Calculated properties

compound, symmetry, system, functional, remark, surface energy σ [J m⁻²]
filled β-Mn-type Pt2Mo3N, -, (210)-oriented surface, r2SCAN, -, 2.6
tetragonal yttrium manganese carbide YMnC, #134, (112)-oriented surface, r2SCAN, -, 1.4
orthorhombic AgGe2P3, #36, (310)-oriented surface, r2SCAN, -, 0.6
beta′-ZnAu, -, (111)-oriented surface, r2SCAN, -, 0.9
orthorhombic Ti3Y2O7S2, #38, (011)-oriented surface, r2SCAN, -, 1.1
triclinic Na2S2O7, #2, "(100)-oriented surface, terminated by half a plane of O over half a plane of O and O", r2SCAN, -, 0.3
cubic Sc2Ge2O7, #227, (111)-oriented surface, r2SCAN, may be polar, 1.7
Sn3Te2Se, Cm, (010) surface, r2SCAN+rVV10, -, 0.4
La2ZnO4, Cmce, (110) surface, r2SCAN+rVV10, -, 1.2
Ho2Au2Sn, P42/mnm, "(001) surface, ending in half a plane of Sn over Au", r2SCAN, -, 1.3
CaTiSiF2, P3m1, (01-11) surface, r2SCAN, perhaps lowered by a distortion, 0.5
hexagonal Sr-Hg-Cd compound SrHg4Cd, #174, (11-21)-oriented surface, r2SCAN, -, 0.5
rhombohedral La-Ir-Ga compound La2Ir5Ga2, #166, (01-12)-oriented surface, r2SCAN, -, 1.7
BaCa2PN, P63/mmc, (10-11) surface, r2SCAN, may be polar, 0.8
trigonal mercury zinc sulfide HgZn3S4, #156, "(11-20)-oriented surface, slab thickness = 7.7 Å", HSE06, -, 0.3
orthorhombic La-Co-Tl-Sn compound La3Co2TlSn6, #65, (010)-oriented surface, r2SCAN+rVV10, -, 1.1